Calculated properties

tetragonal Zr4BiSb (No. 107) by r2SCAN meta-GGA -> unscreened Drude plasma frequency ħω_p 3.52 eV, minimum Drude plasma frequency over polarization directions 2.38 eV, lowest plasmon frequency 16.91 eV, plasmonic quality factor −ε1/ε2 at 633 nm 0.12, absorptance averaged over the solar spectrum in the opaque limit 46 %, visible light transmission (VLT) through a 10 nm film 33 %
tetragonal Ba3Mg (No. 123) by r2SCAN meta-GGA -> unscreened Drude plasma frequency ħω_p 2.59 eV, minimum Drude plasma frequency over polarization directions 2.11 eV, lowest plasmon frequency 7.04 eV, plasmonic quality factor −ε1/ε2 at 633 nm 0.59, absorptance averaged over the solar spectrum in the opaque limit 46 %, visible light transmission (VLT) through a 10 nm film 50 %